When hexagonal intermetallic Zr$_6$RuSn$_2$ (P$\bar{6}$2m) is calculated with r2SCAN meta-GGA, the energy above hull is 29 meV/atom, the cohesive energy is 5.72 eV/atom, the states at Fermi level is 1.13 per eV per atom, the unenhanced Sommerfeld coefficient is 24.03 mJ/(mol K²), the density is 7.47 g/cm³ and the formation energy with spin-orbit coupling is -0.508 eV/atom.

We ran r2SCAN meta-GGA on orthorhombic intermetallic BaNiSn$_2$ (Cmcm) and found that its energy above hull is 31 meV/atom, its cohesive energy is 3.82 eV/atom, its states at Fermi level is 0.58 per eV per atom, its unenhanced Sommerfeld coefficient is 5.52 mJ/(mol K²), its density is 6.86 g/cm³ and its formation energy with spin-orbit coupling is -0.516 eV/atom.

We ran r2SCAN meta-GGA on rhombohedral calcium copper germanide CaCu$_4$Ge$_2$ (R$\bar{3}$m) and found that its energy above hull is 52 meV/atom, its cohesive energy is 3.87 eV/atom, its states at Fermi level is 0.27 per eV per atom, its unenhanced Sommerfeld coefficient is 4.48 mJ/(mol K²) and its density is 6.52 g/cm³.

When orthorhombic manganese tin sulfide MnSn$_2$S$_4$ (Cmmm) is calculated with r2SCAN meta-GGA, the energy above hull is 125 meV/atom, the cohesive energy is 3.63 eV/atom, the states at Fermi level is 0.45 per eV per atom, the unenhanced Sommerfeld coefficient is 7.49 mJ/(mol K²), the density is 4.44 g/cm³ and the formation energy with spin-orbit coupling is -0.540 eV/atom.

We ran r2SCAN meta-GGA on FeNi3 (R-3m) and found that its energy above hull is 122 meV/atom, its cohesive energy is 4.66 eV/atom, its states at Fermi level is 0.86 per eV per atom, its unenhanced Sommerfeld coefficient is 8.08 mJ/(mol K²) and its density is 8.88 g/cm³.

When monoclinic intermetallic Hf$_3$FeSn (P2$_1$/m) is calculated with r2SCAN meta-GGA, the energy above hull is 127 meV/atom, the cohesive energy is 5.59 eV/atom, the states at Fermi level is 0.72 per eV per atom, the unenhanced Sommerfeld coefficient is 8.45 mJ/(mol K²), the density is 11.67 g/cm³ and the formation energy with spin-orbit coupling is -0.196 eV/atom.

We ran r2SCAN meta-GGA on Ag3TeS (P-1) and found that its energy above hull is 59 meV/atom, its cohesive energy is 2.81 eV/atom, its states at Fermi level is 0.25 per eV per atom, its unenhanced Sommerfeld coefficient is 3.00 mJ/(mol K²), its density is 6.98 g/cm³ and its formation energy with spin-orbit coupling is -0.045 eV/atom.

We ran r2SCAN meta-GGA on orthorhombic intermetallic MnNi$_6$Al$_5$ (Cmmm) and found that its energy above hull is 10 meV/atom, its cohesive energy is 4.70 eV/atom, its states at Fermi level is 0.43 per eV per atom, its unenhanced Sommerfeld coefficient is 12.2 mJ/(mol K²) and its density is 6.34 g/cm³.

When La6SbAs5 (C2/m) is calculated with r²SCAN+rVV10, the energy above hull is 14 meV/atom, the cohesive energy is 5.39 eV/atom, the states at Fermi level is 0.03 per eV per atom, the unenhanced Sommerfeld coefficient is 0.8 mJ/(mol K²), the density is 6.07 g/cm³ and the formation energy with spin-orbit coupling is -1.771 eV/atom.

We ran r2SCAN meta-GGA on hexagonal molybdenum gallium carbide Mo$_2$GaC (P$\bar{6}$m2) and found that its energy above hull is 110 meV/atom, its cohesive energy is 5.49 eV/atom, its states at Fermi level is 0.53 per eV per atom, its unenhanced Sommerfeld coefficient is 5.04 mJ/(mol K²) and its density is 8.72 g/cm³. Experiment gives Mo2GaC (P63/mmc) a density of 8.79 g/cm³ (theoretical density from lattice parameters).

When monoclinic CmAsS (P2$_1$/m) is calculated with r2SCAN meta-GGA, the energy above hull is 0.0 meV/atom, the cohesive energy is 4.90 eV/atom, the states at Fermi level is 0.006 per eV per atom, the unenhanced Sommerfeld coefficient is 0.016 ×10⁻⁴ k_B/K per atom, the density is 8.97 g/cm³ and the net moment is 0.00 μB per formula unit.

When tetragonal lanthanum iridium tin germanide La$_2$Ir$_4$Sn$_3$Ge (P$\bar{4}$m2) is calculated with r2SCAN meta-GGA, the energy above hull is 50 meV/atom, the cohesive energy is 5.69 eV/atom, the states at Fermi level is 0.54 per eV per atom, the unenhanced Sommerfeld coefficient is 12.7 mJ/(mol K²), the density is 11.54 g/cm³ and the formation energy with spin-orbit coupling is -0.675 eV/atom.

When Sc8Si3Te4Se (R-3m) is calculated with r2SCAN meta-GGA, the energy above hull is 7 meV/atom, the cohesive energy is 4.85 eV/atom, the states at Fermi level is 0.33 per eV per atom, the unenhanced Sommerfeld coefficient is 12.3 mJ/(mol K²), the density is 4.65 g/cm³ and the formation energy with spin-orbit coupling is -1.233 eV/atom.

When rhombohedral intermetallic ZrMnZn$_{17}$ (R3m) is calculated with r2SCAN meta-GGA, the energy above hull is 37 meV/atom, the cohesive energy is 1.87 eV/atom, the states at Fermi level is 0.23 per eV per atom, the unenhanced Sommerfeld coefficient is 10.3 mJ/(mol K²) and the density is 7.42 g/cm³.

When monoclinic intermetallic SrPt$_2$InSn (P2$_1$/m) is calculated with r2SCAN meta-GGA, the energy above hull is 31 meV/atom, the cohesive energy is 4.58 eV/atom, the states at Fermi level is 0.40 per eV per atom, the unenhanced Sommerfeld coefficient is 4.75 mJ/(mol K²), the density is 10.1 g/cm³ and the formation energy with spin-orbit coupling is -0.792 eV/atom.

We ran r2SCAN meta-GGA on trigonal intermetallic LaSc$_2$MgPt$_2$ (P$\bar{3}$m1) and found that its energy above hull is 52 meV/atom, its cohesive energy is 5.13 eV/atom, its states at Fermi level is 0.76 per eV per atom, its unenhanced Sommerfeld coefficient is 10.80 mJ/(mol K²), its density is 8.09 g/cm³ and its formation energy with spin-orbit coupling is -0.942 eV/atom.

We ran r2SCAN meta-GGA on monoclinic palladium platinum germanide PdPt$_2$Ge$_4$ (C2/m) and found that its energy above hull is 43 meV/atom, its cohesive energy is 4.79 eV/atom, its states at Fermi level is 0.30 per eV per atom, its unenhanced Sommerfeld coefficient is 5.04 mJ/(mol K²), its density is 10.79 g/cm³ and its formation energy with spin-orbit coupling is -0.352 eV/atom.

When tetragonal intermetallic ZrPd$_6$Bi (P4/mmm) is calculated with r2SCAN meta-GGA, the energy above hull is 15 meV/atom, the cohesive energy is 4.60 eV/atom, the states at Fermi level is 0.41 per eV per atom, the unenhanced Sommerfeld coefficient is 7.76 mJ/(mol K²), the density is 11.72 g/cm³ and the formation energy with spin-orbit coupling is -0.510 eV/atom.

We ran r2SCAN meta-GGA on Y2CuGa12 (P4/nbm) and found that its energy above hull is 2 meV/atom, its cohesive energy is 3.42 eV/atom, its states at Fermi level is 0.19 per eV per atom, its unenhanced Sommerfeld coefficient is 6.6 mJ/(mol K²) and its density is 6.52 g/cm³.

We ran r2SCAN meta-GGA on tetragonal intermetallic HfRh$_4$Zn$_2$Al (P4/mmm) and found that its energy above hull is 0.0 meV/atom, its cohesive energy is 5.22 eV/atom, its states at Fermi level is 0.22 per eV per atom, its unenhanced Sommerfeld coefficient is 4.16 mJ/(mol K²), its density is 10.97 g/cm³ and its formation energy with spin-orbit coupling is -0.891 eV/atom.

When orthorhombic intermetallic V$_{12}$FeCo$_3$ (Pmmm) is calculated with r2SCAN meta-GGA, the energy above hull is 0.0 meV/atom, the cohesive energy is 4.82 eV/atom, the states at Fermi level is 0.52 per eV per atom, the unenhanced Sommerfeld coefficient is 19.7 mJ/(mol K²) and the density is 7.11 g/cm³.

When rhombohedral PSeSn$_2$ (R$\bar{3}$m) is calculated with r2SCAN meta-GGA, the energy above hull is 87 meV/atom, the cohesive energy is 3.28 eV/atom, the states at Fermi level is 0.45 per eV per atom, the unenhanced Sommerfeld coefficient is 4.28 mJ/(mol K²), the density is 6.02 g/cm³ and the formation energy with spin-orbit coupling is -0.158 eV/atom.

We ran r2SCAN meta-GGA on tetragonal samarium palladium antimonide SmPdSb$_2$ (P4/nmm) (remark: 4f levels left out) and found that its energy above hull is 37 meV/atom, its states at Fermi level is 0.59 per eV per atom, its unenhanced Sommerfeld coefficient is 5.52 mJ/(mol K²), its density is 8.57 g/cm³ and its formation energy with spin-orbit coupling is -0.917 eV/atom.

When Sc11Fe4In9 (Cmmm) is calculated with r2SCAN meta-GGA, the energy above hull is 56 meV/atom, the cohesive energy is 3.92 eV/atom, the states at Fermi level is 0.47 per eV per atom, the unenhanced Sommerfeld coefficient is 26.4 mJ/(mol K²) and the density is 5.95 g/cm³.

We ran r2SCAN meta-GGA on LaTi2Co2 (I4/mmm) and found that its energy above hull is 238 meV/atom, its cohesive energy is 4.64 eV/atom, its states at Fermi level is 0.85 per eV per atom, its unenhanced Sommerfeld coefficient is 10.00 mJ/(mol K²) and its density is 6.65 g/cm³.

When tetragonal intermetallic Y$_2$AgAu$_4$Ga$_3$ (P$\bar{4}$m2) is calculated with r2SCAN meta-GGA, the energy above hull is 70 meV/atom, the cohesive energy is 3.90 eV/atom, the states at Fermi level is 0.48 per eV per atom, the unenhanced Sommerfeld coefficient is 11.4 mJ/(mol K²), the density is 10.66 g/cm³ and the formation energy with spin-orbit coupling is -0.591 eV/atom.

We ran r2SCAN meta-GGA on YZrB4 (Immm) and found that its energy above hull is 32 meV/atom, its cohesive energy is 6.58 eV/atom, its states at Fermi level is 0.20 per eV per atom, its unenhanced Sommerfeld coefficient is 2.82 mJ/(mol K²) and its density is 5.54 g/cm³.

When Ca2AlRhO6 (C2/m) is calculated with r2SCAN meta-GGA, the energy above hull is 36 meV/atom, the cohesive energy is 5.45 eV/atom, the states at Fermi level is 0.32 per eV per atom, the unenhanced Sommerfeld coefficient is 7.6 mJ/(mol K²) and the density is 4.75 g/cm³.

When Sc2RhGe (P21/m) is calculated with r2SCAN meta-GGA, the energy above hull is 81 meV/atom, the cohesive energy is 5.27 eV/atom, the states at Fermi level is 0.39 per eV per atom, the unenhanced Sommerfeld coefficient is 3.68 mJ/(mol K²) and the density is 6.05 g/cm³.

We ran r2SCAN meta-GGA on orthorhombic intermetallic MgPtZn$_2$ (Pmmn) and found that its energy above hull is 22 meV/atom, its cohesive energy is 3.11 eV/atom, its states at Fermi level is 0.28 per eV per atom, its unenhanced Sommerfeld coefficient is 2.64 mJ/(mol K²), its density is 9.78 g/cm³ and its formation energy with spin-orbit coupling is -0.511 eV/atom.

When Ti4CoNiP2 (Pm) is calculated with r2SCAN meta-GGA, the energy above hull is 73 meV/atom, the cohesive energy is 5.27 eV/atom, the states at Fermi level is 0.61 per eV per atom, the unenhanced Sommerfeld coefficient is 11.52 mJ/(mol K²) and the density is 5.57 g/cm³.

We ran r2SCAN meta-GGA on monoclinic intermetallic Y$_4$Co$_2$Ga$_5$ (P2/m) and found that its energy above hull is 189 meV/atom, its cohesive energy is 4.09 eV/atom, its states at Fermi level is 0.57 per eV per atom, its unenhanced Sommerfeld coefficient is 14.7 mJ/(mol K²) and its density is 6.11 g/cm³.